Calculated properties

BaZn3Sn4O12 in Im-3, N on O's site, in the growth that favours it most / r2SCAN with HSE06 band edges / E_f(q = +2, E_F = E_VBM) 0.68 eV / E_f(q = 0, E_F = E_VBM) 2.84 eV / E_f(q = -1, E_F = E_VBM) 4.98 eV